With DFT (r2SCAN), we obtain for SrFeTeO6 (C2) (start: r²SCAN) an energy gap Eg of the r²SCAN calculation used as input to G₀W₀ of 0.86 eV.